Simulation summary

Compound	Space group	Method	Volume [Å³ per atom]
Na2SeI4	I4/mmm	hybrid DFT (HSE06)	38.3
CuNi3Nb2	P6_3/mmc	DFT (r2SCAN)	13.0
Cu3PtSr4	Pmm2	DFT (r2SCAN)	27.7
Mo3Mn8In	P-4m2	DFT (r2SCAN)	14.4